Within r2SCAN+SOC, CoPt3 in I4/mmm is found to have a net magnetisation of 2.85 μB per formula unit.
Zr2RhPt7 in Cmmm was studied in DFT (r2SCAN), where its net magnetisation equals 0.00 μB per formula unit.
Ni4MgAs2 in P42/mnm, tetragonal was studied in DFT (PBEsol), where its net magnetisation equals 0.00 μB per formula unit.
Within DFT (r2SCAN), AlCu2SrS4 in I-42m, tetragonal is found to have a net magnetisation of 0.00 μB per formula unit.
Within vdW-DF3-opt2, WLiN2H2 in P3m1, trigonal is found to have a net magnetisation of 0.00 μB per formula unit.
Mn2CoInN in P4/mmm was studied in hybrid DFT (HSE06) (remark: other calculations of this phase find no net moment), where its net magnetisation equals 7.78 μB per formula unit.
Re2W3ScB4 in P42/mmc, tetragonal was studied in DFT (r2SCAN), where its net magnetisation equals 0.00 μB per formula unit.
Ni3Ag2Cu2 in C2/m was studied in DFT (r2SCAN) (remark: another spin order may be lower), where its net magnetisation equals 1.38 μB per formula unit.
Co2PtSi3 in P4/mmm, tetragonal was studied in DFT (PBEsol) (remark: another spin order may be lower), where its net magnetisation equals 0.81 μB per formula unit.
PbFe5 in Cmmm, orthorhombic was studied in DFT (PBEsol) (remark: another spin order may be lower), where its net magnetisation equals 11.80 μB per formula unit.
Within DFT (r2SCAN), LaAcCoAlO6 in P42/mmc is found to have a net magnetisation of 0.00 μB per formula unit.
Within r2SCAN+rVV10, TiCaCl6 in R-3, rhombohedral is found to have a net magnetisation of 0.00 μB per formula unit.
Within r2SCAN+rVV10, rhombohedral CrCl3 is found to have a net magnetisation of 3.0 μB per formula unit.
Within DFT (r2SCAN), HfNbMo4 in P4mm is found to have a net magnetisation of 0.00 μB per formula unit.
CuTi2Sb3 in P-4m2, tetragonal was studied in DFT (r2SCAN) (remark: the magnetic order is undecided), where its net magnetisation equals 0.46 μB per formula unit.
Within r2SCAN+D4, Ta4TeSe in P4mm is found to have a net magnetisation of 0.00 μB per formula unit.
L12-ordered PtFe3 was studied in DFT-LDA, where its net magnetisation equals 8.20 μB per formula unit.
Ba4SbI5 in Immm was studied in HSEsol, where its net magnetisation equals 0.00 μB per formula unit.
Ti3Sn7O20 in Cmmm was studied in r2SCAN+rVV10, where its net magnetisation equals 0.00 μB per formula unit.
FePd2Te in I4/mmm was studied in DFT (r2SCAN), where its net magnetisation equals 0.00 μB per formula unit.
Within DFT (r2SCAN), pyrochlore Ti2Y2O7 is found to have a net magnetisation of 0.00 μB per formula unit.
Rb2LiGdH6 in Fm-3m was studied in r2SCAN+rVV10, where its net magnetisation equals 0.00 μB per formula unit.
Within LDA (VWN), MnCoPtAl in F-43m is found to have a net magnetisation of 4.95 μB per formula unit.
Within r2SCANh, Zn4SbSe2I in I-42m, tetragonal is found to have a net magnetisation of 0.00 μB per formula unit.